Compound & Space group & Theory & Remark & Result \\
\hline
Sr2Br2ClI & P3m1 & DFT (LDA) & - & unit cell volume 259.8 Å³; number of formula units Z 1 \\
CdIn7Sn & Fmm2 & SevenNet-0 (machine-learned potential) & - & unit cell volume 984.6 Å³; number of formula units Z 4 \\
Cd3 Cl8 Zn1 & C2/m, no. 12 & PBE+D3(BJ) & - & unit cell volume 582.7 Å³; number of formula units Z 2 \\
Ag1 Cl8 Li2 Re1 & P2/m, no. 10 & r²SCAN+rVV10 & - & unit cell volume 260.5 Å³; number of formula units Z 1 \\
Mo3RhPt2 & P4/mmm & DFT (r2SCAN) & - & unit cell volume 89.53 Å³; number of atoms in the cell 6 \\
Pt1 Ru11 & Pmm2, no. 25 & GFN1-xTB (tight binding) & - & unit cell volume 172.9 Å³; number of atoms in the cell 12 \\
C1 Hf3 N3 Ta1 & P4/mmm, no. 123 & DFT (r2SCAN) & - & unit cell volume (8 atoms) 91.96 Å³ \\
Ir1 Mo5 Nb6 & Immm, no. 71 & DFT (r2SCAN) & - & unit cell volume 397.4 Å³; number of atoms in the cell 24 \\
F3 Li1 Mn3 O2 & P$\bar{4}$m2, no. 115 & r²SCAN+U & - & unit cell volume 217.8 Å³; number of formula units Z 2 \\
Cu1 Li1 & Pm$\bar{3}$m, no. 221 & BEEF-vdW & - & unit cell volume 26.38 Å³; number of formula units Z 1; volume per atom 13.19 Å³ \\
O1 Zr3 & Cccm, no. 66 & DFT (r2SCAN) & - & unit cell volume (16 atoms) 286.1 Å³; volume per atom 17.88 Å³ \\
K1 Nb1 Se3 & R3m, no. 160 & DFT (LDA) & - & unit cell volume (hexagonal axes) 382.7 Å³; number of formula units Z 3 \\
SrIrGa & C2/m & DFT (r2SCAN) & - & unit cell volume (Z = 4) 274.0 Å³ \\
Ge3 Si1 Sn4 & Cm, no. 8 & PET-OMAD-S (machine-learned potential) & - & unit cell volume 449.1 Å³; number of formula units Z 2; volume per atom 28.07 Å³ \\
Bi1 F8 Mg1 Sb1 & Cm, no. 8 & DFT (LDA) & - & unit cell volume (22 atoms) 289.4 Å³ \\
CdBeZnHgTe4 & I-4 & WC & - & unit cell volume 469.0 Å³; number of atoms in the cell 16; volume per atom 29.31 Å³ \\
Cd1 Mg1 O3 Zn1 & Cm, no. 8 & DFT (r2SCAN) & - & unit cell volume 157.3 Å³; number of formula units Z 2 \\
Ag2 O2 Pb1 & C2/c, no. 15 & vdW-DF-cx & doubtful: it relaxed to a cell whose proportions differ from the given one's by over 8% & unit cell volume (Z = 4) 338.6 Å³ \\
La2 O5 Zn2 & C2/c, no. 15 & DFT (r2SCAN) & - & unit cell volume 516.2 Å³; number of atoms in the cell 36; volume per atom 14.34 Å³ \\
La5 N1 S4 & R$\bar{3}$m, no. 166 & DFT (r2SCAN) & - & unit cell volume (hexagonal axes, Z = 3) 719.4 Å³ \\
Au3SnBiSb & Cmcm & DFT (LDA) & - & unit cell volume 550.4 Å³; number of atoms in the cell 24 \\
Ba2NbSnO6 & I4/m & MACE-MPA-0 (machine-learned potential) & - & unit cell volume 297.1 Å³; number of atoms in the cell 20 \\
Hf1 O4 Ti1 & Pmmn, no. 59 & PET-MAD-S 1.6 (machine-learned potential) & - & unit cell volume (12 atoms) 126.4 Å³ \\
As1 Sb1 & R$\bar{3}$m, no. 166 & r²SCAN+D4 & - & unit cell volume (hexagonal axes, Z = 6) 315.1 Å³ \\
Pb1 Pt6 Si2 & P$\bar{6}$2m, no. 189 & DFT (PBEsol) & - & unit cell volume 143.1 Å³; number of formula units Z 1; volume per atom 15.90 Å³ \\
full-Heusler MnRh$_2$Si & - & SevenNet-0 (machine-learned potential) & - & unit cell volume 215.9 Å³; number of atoms in the cell 16 \\
O4 Si1 Sn1 & Pmma, no. 51 & MACE-MPA-0 (machine-learned potential) & - & unit cell volume 271.8 Å³; number of formula units Z 2; volume per atom 22.65 Å³ \\
Br4 Cs2 I2 Ti1 & I4/mmm, no. 139 & PET-OMAD-S+D3(BJ) (machine-learned potential) & - & unit cell volume 587.0 Å³; number of atoms in the cell 18; volume per atom 32.61 Å³ \\
Be7 Hg1 Te8 & Pm, no. 6 & DFT (r2SCAN) & - & unit cell volume (Z = 1) 385.8 Å³ \\
Mo2 Nb1 Ni3 Ru3 W3 & P$\bar{1}$, no. 2 & BEEF-vdW & - & unit cell volume (Z = 1) 172.3 Å³; volume per atom 14.36 Å³ \\
emplectite (CuBiS$_2$) & - & DFT (PBEsol) & - & unit cell volume (Z = 4) 340.4 Å³; volume per atom 21.27 Å³ \\
Al1 As3 Ga2 & Imm2, no. 44 & DFT (PBE) & - & unit cell volume 286.8 Å³; number of formula units Z 2 \\